Computed values

A N atom occupying an O lattice site neighboring a missing O atom in anatase titania (I4<sub>1</sub>/amd, tetragonal) was studied in hybrid DFT (HSE06) (remark: N_O–v_O(+1) is lower with its parts further apart; a level of N_O–v_O may be missing), where its binding energy (positive if they attract) (N_O(-1) + v_O(+2) → N_O–v_O(+1)) equals 0.15 eV. Ga<sub>4</sub>Ti<sub>3</sub>Sc (Pmma, orthorhombic) was studied in DFT (r2SCAN), where its net magnetic moment equals 0.28 μB per atom. Within PBEsol+DMFT, VTiN<sub>2</sub> (R-3m, rhombohedral) (SL with (m, n) = (1, 1)) is found to have a largest lasting moment of a d shell in the paramagnet of 0.723 μB, a largest instantaneous moment of a d shell of 1.927 μB and a mass enhancement of the quasiparticles of 1.806. a Pt(001)/β-silicon nitride-structured Si<sub>3</sub>N<sub>4</sub>(0001) stack was studied in r2SCAN+rVV10 with HSE06 band edges, where its electron barrier equals 4.19 eV. Within r2SCAN+rVV10, Rb2Hg(CN)4 (Fd-3m) is found to have a nearest neighbours (C–N) of 1.16 Å, a nearest neighbours (Hg–C) of 2.19 Å and a nearest neighbours (Rb–N) of 3.01 Å. Within DFT (r2SCAN), Sc<sub>2</sub>Sr<sub>3</sub>O<sub>7</sub> (I4/mmm, tetragonal) (constrained to the Ba<sub>3</sub>Sc<sub>2</sub>O<sub>7</sub> lattice) is found to have a mean distance to the nearest neighbour of 2.255 Å and a mean distance from the Sr site to its first shell of neighbours of 2.893 Å. Al<sub>3</sub>CuFe<sub>2</sub> (P4/mmm, tetragonal) (uniaxially strained by +0.75% along [110]) was studied in DFT-PBEsol, where its density of states within about 0.2 eV of the Fermi level equals 0.783 states/eV per atom, its spin polarisation near the Fermi level equals -27.74 %, its largest spin moment on one atom equals 0.185 μB, its energy relative to the unstrained cell equals 0.560 meV/atom and its uniaxial stress, positive in tension equals 2.057 GPa. Co3V2O8 (Cmc21) was studied in r2SCAN+U and HSE06, where its static dielectric constant equals 10.3.